AlPb₂BiO₆ (Fm3̄m, cubic)
functional: DFT-PBE
conventional cell volume: 530.0 Å³
number of formula units Z: 4

MgHgZn₂Te₂Se₂ (C2, monoclinic)
functional: DFT-PBEsol
conventional cell volume: 441.8 Å³
number of formula units Z: 2
volume per atom: 27.61 Å³

LuAgBe3S5 (R3m)
functional: DFT-r2SCAN
conventional cell volume (hexagonal axes): 522.6 Å³
number of atoms in the cell: 30

lead zirconate titanate 50/50 (P4mm, tetragonal)
functional: MACE-MPA-0 (machine-learned potential)
conventional cell volume: 146.8 Å³
number of atoms in the cell: 10

Cd₂HgTe₃ (Imm2, orthorhombic)
functional: MACE-MPA-0 (machine-learned potential)
conventional cell volume: 442.3 Å³
number of formula units Z: 2
volume per atom: 36.86 Å³

CaPt2BP (I4mm)
functional: r2SCAN+rVV10
conventional cell volume (Z = 2): 146.9 Å³

Au₃VSSe₃ (R3m, rhombohedral)
functional: DFT-r2SCAN
conventional cell volume (hexagonal axes): 636.0 Å³
number of formula units Z: 3

AgIn (P3m1, trigonal)
functional: PET-OMat-S (machine-learned potential)
conventional cell volume (4 atoms): 87.23 Å³

Ti5Ir (P4/mmm)
functional: PET-OMat-S (machine-learned potential)
conventional cell volume (6 atoms): 99.05 Å³

tungstic oxide (Pbcm, orthorhombic)
functional: DFT-r2SCAN
conventional cell volume (Z = 4): 223.3 Å³
volume per atom: 13.96 Å³

Ga₂AsSb (P3m1, trigonal)
functional: PBEsol+D3
conventional cell volume: 102.7 Å³
number of formula units Z: 1
volume per atom: 25.68 Å³

FeCrTe₅ (P2₁/c, monoclinic)
functional: r2SCAN+rVV10
conventional cell volume: 691.6 Å³
number of formula units Z: 4

ordered Sc₀.₅Al₀.₅N (R3̄m, rhombohedral)
functional: rSCAN
conventional cell volume (hexagonal axes): 117.5 Å³
number of atoms in the cell: 12

Sr₂MgBiSb (Cmc2₁, orthorhombic)
functional: r2SCAN+rVV10
conventional cell volume (Z = 4): 692.8 Å³

Ni5(TeO3)4Cl2 (C2/c)
functional: r2SCAN+U+rVV10
conventional cell volume: 1342 Å³
number of atoms in the cell: 92

Cs2AsBr5 (I4mm)
functional: SCAN+rVV10
conventional cell volume (16 atoms): 611.5 Å³

SrAl₂Ge₂As₂ (R3̄m, rhombohedral)
functional: r2SCAN+rVV10
conventional cell volume (hexagonal axes, 21 atoms): 499.8 Å³

ordered Hg₀.₇₅Zn₀.₂₅S (I4̄2m, tetragonal)
functional: DFT (LDA)
conventional cell volume (16 atoms): 369.1 Å³
volume per atom: 23.07 Å³

SrMg₄Si₃ (P4/mmm, tetragonal)
functional: PET-OMAD-S (machine-learned potential)
conventional cell volume: 173.2 Å³
number of atoms in the cell: 8

C₄H₇I₂NTe₂ (Cc, monoclinic)
functional: DFT-r2SCAN
conventional cell volume: 1130 Å³
number of formula units Z: 4
volume per atom: 17.66 Å³

AcSbO4 (P21/c)
functional: DFT-r2SCAN
conventional cell volume (24 atoms): 374.2 Å³
volume per atom: 15.59 Å³

Al₄Si (I4/m, tetragonal)
functional: SCAN+rVV10
conventional cell volume: 156.4 Å³
number of formula units Z: 2
volume per atom: 15.64 Å³

MgCu2I4 (I-42m)
functional: DFT-PBEsol
conventional cell volume (Z = 2): 436.0 Å³

Au₂InBi (Pmmm, orthorhombic)
functional: PET-OMat-S (machine-learned potential)
conventional cell volume (4 atoms): 100.8 Å³

L10-ordered MnIr
functional: DFT-r2SCAN
conventional cell volume: 27.10 Å³
number of formula units Z: 1

Tl₂I₄O₃ (P1̄, triclinic)
functional: r2SCAN+rVV10
conventional cell volume (Z = 2): 511.4 Å³
volume per atom: 28.41 Å³

Cd6GeO8 (Fm-3m)
functional: DFT-r2SCAN
conventional cell volume: 794.4 Å³
number of atoms in the cell: 60

LaRuGe (P63/mmc)
functional: DFT-PBEsol
conventional cell volume (6 atoms): 129.4 Å³

ScGa3O6 (R3)
functional: DFT-r2SCAN
conventional cell volume (hexagonal axes, 30 atoms): 304.1 Å³

KLi₂AgP₂O₇ (P2₁, monoclinic)
functional: r2SCAN+rVV10
conventional cell volume: 310.2 Å³
number of atoms in the cell: 26

Cd₆S₄SeTe (P3m1, trigonal)
functional: DFT-PBE
conventional cell volume (Z = 1): 339.3 Å³
volume per atom: 28.27 Å³

BiScTa₂Se₈ (P2, monoclinic)
functional: PBE+D3(BJ)
conventional cell volume: 292.5 Å³
number of formula units Z: 1